MACE-MPA-0 (machine-learned potential) gives CuPt-ordered In2AsSb in R3m a cell volume V (hexagonal axes) of 395.4 Å³ and a number of atoms in the cell of 12.
r2SCAN gives Ba4SrIn6 in P-6m2 a cell volume of 397.0 Å³, a number of formula units Z of 1 and a volume per atom of 36.09 Å³.
PET-MAD-S 1.6+D3(BJ) (machine-learned potential) gives AgAlSiTe4 in I-4 a cell volume of 420.8 Å³ and a number of atoms in the cell of 14.
r2SCAN+rVV10 predicts that scheelite-type hafnium germanate has a unit cell volume of 246.2 Å³ and a number of formula units Z of 4.
r2SCAN gives PtPdSi in P4/nmm a volume of the unit cell of 90.54 Å³ and a number of formula units Z of 2.
r2SCAN predicts that AlRuO4 in P21/c has a unit cell volume (12 atoms) of 117.5 Å³.
PBEsol gives CsLi3Cl4 in Cmmm a unit-cell volume (16 atoms) of 364.5 Å³.
PBE+D3(BJ) gives WS2 (tungsten disulfide) in P63/mmc a unit cell volume of 104.6 Å³, a number of formula units Z of 2 and a volume per atom of 17.43 Å³.